Computed values

Crystal & Space group & Theory & Remark & Result \\
\hline
ZnCsSbTe$_3$ & Cmcm, #63 & r2SCAN+rVV10 & - & cell volume V 844.6 Å³; number of atoms in the cell 24 \\
CdMgTe$_2$ & R3m, #160 & MACE-MPA-0 (machine-learned potential) & - & unit cell volume (hexagonal axes) 427.9 Å³; number of formula units Z 3; volume per atom 35.65 Å³ \\
GeSn$_3$ & I$\bar{4}$2d, #122 & GFN1-xTB (tight binding) & - & unit cell volume (16 atoms) 495.0 Å³; volume per atom 30.94 Å³ \\
Sn2Pb2SeTe3 & Cm & DFT-PBEsol & - & volume of the conventional unit cell 495.5 Å³; number of formula units Z 2 \\
Ag$_3$Ni & I4/mmm, #139 & r2SCAN+rVV10 & - & unit cell volume (Z = 2) 121.9 Å³; volume per atom 15.24 Å³ \\
MgSnTe2 & R-3m & r2SCAN+rVV10 & - & volume of the unit cell (hexagonal axes) 350.2 Å³; number of formula units Z 3 \\
Mn$_2$Co$_2$Fe & I4/mmm, #139 & DFT-PBE & - & unit cell volume 107.3 Å³; number of atoms in the cell 10; volume per atom 10.73 Å³ \\
TiSc$_3$Ag$_3$Te$_8$ & R$\bar{3}$m, #166 & r2SCAN+rVV10 & - & unit cell volume (hexagonal axes) 1237 Å³; number of formula units Z 3; volume per atom 27.49 Å³ \\
AlInCu$_2$Se$_4$ & I$\bar{4}$2m, #121 & PET-OMat-S (machine-learned potential) & - & unit cell volume (16 atoms) 378.6 Å³ \\
SnTiSr$_2$O$_6$ & I4/m, #87 & PBEsol+U & - & conventional cell volume (20 atoms) 253.9 Å³ \\
KTlPb2Cl6 & R3 & r2SCANh & - & unit cell volume (hexagonal axes, Z = 3) 1000 Å³ \\
AlNiCo & F$\bar{4}$3m, #216 & DFT-PBEsol & - & cell volume 159.6 Å³; number of atoms in the cell 12; volume per atom 13.30 Å³ \\
Ti$_4$ScN$_4$ & P$\bar{3}$m1, #164 & DFT-r2SCAN & - & unit-cell volume (9 atoms) 97.11 Å³ \\
MoNiO$_3$ & C2, #5 & r2SCAN+U & - & conventional cell volume 217.2 Å³; number of formula units Z 4 \\
AlFe$_3$Sc$_2$ & R$\bar{3}$m, #166 & DFT-r2SCAN & - & unit cell volume (hexagonal axes) 275.9 Å³; number of formula units Z 3 \\
AlMn & Pm$\bar{3}$m, #221 & DFT-PBEsol & - & unit cell volume (Z = 1) 24.75 Å³; volume per atom 12.38 Å³ \\
FePt & R-3m & DFT-r2SCAN & - & volume of the conventional unit cell (hexagonal axes) 83.96 Å³; number of formula units Z 3 \\
Zn4As2Se & P-6m2 & optB88-vdW & - & unit cell volume 175.8 Å³; number of atoms in the cell 7 \\
Tl$_5$Ca$_6$F$_2$ & I4/mmm, #139 & DFT-PBE & - & volume of the conventional unit cell (Z = 2) 681.2 Å³ \\
Nb$_2$Ti$_2$C$_3$ & R$\bar{3}$m, #166 & DFT-PBEsol & - & conventional cell volume (hexagonal axes) 243.4 Å³; number of atoms in the cell 21 \\
RhBa$_2$Rb$_3$O$_6$ & C2/m, #12 & DFT-r2SCAN & - & unit cell volume (Z = 2) 447.4 Å³ \\
CdCaNH & P6$_3$mc, #186 & DFT-r2SCAN & - & unit-cell volume (Z = 2) 119.8 Å³ \\
ScZnAgSe$_3$ & Cm, #8 & DFT-HSE06 & - & unit cell volume (Z = 2) 315.9 Å³ \\
AuLa$_2$Ba & P4mm, #99 & PET-MAD-S 1.6 (machine-learned potential) & - & cell volume 142.8 Å³; number of formula units Z 1; volume per atom 35.71 Å³ \\
Fe2Pt2Pd5 & C2/m & MACE-MPA-0 (machine-learned potential) & - & unit cell volume (Z = 2) 267.6 Å³ \\
NbCrO$_4$ & Imma, #74 & r2SCAN+U & - & volume of the conventional unit cell (Z = 4) 256.1 Å³; volume per atom 10.67 Å³ \\
CaFe2As2O8 & P1 & PBE+U & - & volume of the conventional unit cell (13 atoms) 193.3 Å³; volume per atom 14.87 Å³ \\
Fe2CoNi2 & Cm & MACE-MPA-0 (machine-learned potential) & - & unit cell volume 113.6 Å³; number of atoms in the cell 10 \\
Ni$_2$Fe$_2$V & C2/m, #12 & DFT-PBEsol & not the ground state; doubtful & cell volume V 109.4 Å³; number of formula units Z 2 \\
InPd$_4$Mg$_5$ & P4/mmm, #123 & DFT-r2SCAN & - & volume of the conventional unit cell 170.5 Å³; number of atoms in the cell 10 \\
AlHg$_2$CuS$_4$ & I$\bar{4}$2m, #121 & DFT-HSE06 & - & unit-cell volume (Z = 2) 353.1 Å³; volume per atom 22.07 Å³ \\
C$_{28}$H$_{18}$N$_2$O$_2$ & P2$_1$/c, #14 & MACE-MPA-0+D3(BJ) (machine-learned potential) & doubtful: it relaxed to a cell whose proportions differ from the given one's by over 8% & unit cell volume 989.9 Å³; number of atoms in the cell 100 \\